{"formula": "Co1 Ni6 Pt1 Si8", "sg": "Pm", "xc": "MACE-MPA-0 (machine-learned potential)", "cell volume [Å³]": 199.2, "number of atoms in the cell": 16}
{"formula": "Heusler Rh2CuSn", "sg": "Fm-3m", "xc": "r2SCAN meta-GGA", "volume of the conventional unit cell [Å³]": 233.0, "number of atoms in the cell": 16}
{"formula": "Co1 Fe2 Hf6 N6", "sg": "Fmmm", "xc": "DFT (PBEsol)", "cell volume (60 atoms) [Å³]": 682.2}
{"formula": "2H-GaS", "xc": "r2SCAN+rVV10", "unit cell volume (Z = 4) [Å³]": 172.2}
{"formula": "rutile TiO2", "sg": "P42/mnm", "xc": "DFT (PBEsol)", "unit cell volume (6 atoms) [Å³]": 61.95}
{"formula": "Fr1 H2 Pt1", "sg": "Cmcm", "xc": "PET-MAD-S 1.6 (machine-learned potential)", "volume of the unit cell [Å³]": 389.9, "number of formula units Z": 4}
{"formula": "Al1 B4 Cr4 In1", "sg": "C2/m", "xc": "OFR2", "cell volume V [Å³]": 198.7, "number of formula units Z": 2, "volume per atom [Å³]": 9.934}
{"formula": "Hf3BC2", "sg": "I4/mmm", "xc": "DFT (PBE)", "unit-cell volume [Å³]": 156.1, "number of atoms in the cell": 12}
{"formula": "Co5 Pt2", "sg": "C2/m", "xc": "r2SCAN meta-GGA", "cell volume V [Å³]": 171.9, "number of formula units Z": 2}
{"formula": "Al2 As1 In1 P2", "sg": "I-4m2", "xc": "GFN1-xTB (tight binding)", "cell volume V (12 atoms) [Å³]": 274.4}
{"formula": "Co1 Ta1 Te5", "sg": "Cmcm", "xc": "rVV10", "volume of the conventional unit cell [Å³]": 760.6, "number of formula units Z": 4}
{"formula": "Ag2 Fe1 Pb1 S4", "sg": "Fmm2", "xc": "r2SCAN meta-GGA", "cell volume V (Z = 4) [Å³]": 760.5}
{"formula": "O2 S1", "sg": "Aea2", "xc": "HSE06+D3", "unit-cell volume (Z = 4) [Å³]": 228.0, "volume per atom [Å³]": 19.00}
{"formula": "Ba1 Li2 Se4 Sn1", "sg": "I-42m", "xc": "r2SCAN meta-GGA", "unit cell volume [Å³]": 436.8, "number of atoms in the cell": 16}
{"formula": "Cu2 Ga3 Mg2", "sg": "C2/m", "xc": "r2SCAN meta-GGA", "unit-cell volume (14 atoms) [Å³]": 224.7}
{"formula": "AlB2-type TbB2", "xc": "MACE-MPA-0 (machine-learned potential)", "conventional cell volume [Å³]": 36.17, "number of formula units Z": 1}
{"formula": "Hg1 O6 Sb1 Sr2", "sg": "Fm-3m", "xc": "r2SCAN meta-GGA", "cell volume (Z = 4) [Å³]": 566.0, "volume per atom [Å³]": 14.15}
{"formula": "I6 In1 Tc1", "sg": "C2/m", "xc": "r2SCAN+rVV10", "unit cell volume (16 atoms) [Å³]": 616.3}
{"formula": "Ga1 Hf2 Nb1", "sg": "P4/mmm", "xc": "r2SCAN meta-GGA", "unit cell volume (Z = 1) [Å³]": 76.41, "volume per atom [Å³]": 19.10}
{"formula": "B6 Nb5", "sg": "Cmmm", "xc": "r2SCAN meta-GGA", "unit cell volume (Z = 2) [Å³]": 237.5}
{"formula": "trigonal Li2ZrF6", "xc": "DFT (PBEsol)", "volume of the conventional unit cell (Z = 1) [Å³]": 99.54}
{"formula": "trigonal Se", "sg": "P3121", "xc": "rev-vdW-DF2", "unit cell volume (3 atoms) [Å³]": 76.14, "volume per atom [Å³]": 25.38}
{"formula": "ThVB4", "sg": "Cmmm", "xc": "r2SCAN meta-GGA", "conventional cell volume [Å³]": 264.7, "number of atoms in the cell": 24}
{"formula": "C1 Ga2 Ti6", "sg": "P4/mmm", "xc": "r2SCAN meta-GGA", "unit cell volume (9 atoms) [Å³]": 135.9}
{"formula": "Al1 Cu1 Nb2", "sg": "Pmmm", "xc": "WC", "unit cell volume (Z = 1) [Å³]": 62.07, "volume per atom [Å³]": 15.52}
{"formula": "F1 Te1 Y1", "sg": "R-3m", "xc": "DFT (PBEsol)", "cell volume V (hexagonal axes) [Å³]": 425.3, "number of atoms in the cell": 18}
{"formula": "Cu2 O3 Pb1", "sg": "Cmme", "xc": "r2SCAN meta-GGA", "cell volume (24 atoms) [Å³]": 308.2}
{"formula": "Al1 Au1 I4", "sg": "R-3m", "xc": "PBE+D3(BJ)", "conventional cell volume (hexagonal axes) [Å³]": 558.3, "number of formula units Z": 3}
{"formula": "Bi2 Po1 Se2", "sg": "R3m", "xc": "rVV10", "unit cell volume (hexagonal axes, 15 atoms) [Å³]": 485.8}
{"formula": "Sn1 Ta8", "sg": "I4/mmm", "xc": "r2SCAN+rVV10", "unit cell volume [Å³]": 328.7, "number of atoms in the cell": 18, "volume per atom [Å³]": 18.26}
{"formula": "Si4 Zn4 Zr5", "sg": "I4/m", "xc": "r2SCAN meta-GGA", "volume of the conventional unit cell (Z = 2) [Å³]": 441.2}
{"formula": "Ca16 Cr15 O48 Te1", "sg": "P-1", "xc": "r2SCAN+U", "unit cell volume [Å³]": 849.6, "number of formula units Z": 1, "volume per atom [Å³]": 10.62}